DFT results

Formula & Space group & Functional & Calculated E_g [eV] \\
\hline
Pd₃CuSn₂ & P4/mmm & hybrid DFT (HSE06) & 0.00 \\